When La2O32Sr29 [Cmmm] is calculated with r2SCAN, the volume of the unit cell is 2200 Å³ and the number of formula units Z is 2.
When NTeTh [P4/nmm] is calculated with r2SCAN+rVV10, the volume of the unit cell (6 atoms) is 141.1 Å³.